Computed values

MoLa3N5 (I4/mcm) by HSE06 -> calculated smallest direct band-gap energy E_g,dir 1.58 eV
BaRe(PO4)2 (C2/m) by r2SCAN -> formation energy -2.5 eV atom⁻¹
MoSiC2 (P3m1), As substituting for C (next to 4 Mo), 1 in 16 by PBEsol (remark: doubtful: it includes the strain energy of another functional's geometry) -> ΔE_sub 0.7 eV
MnCu2SiTe4 (I-42m) by r2SCAN -> volumetric mass density 5.49 g/cm^3, decomposition energy (negative if stable) 14 meV atom⁻¹, crystal binding energy relative to isolated atoms 3.33 eV atom⁻¹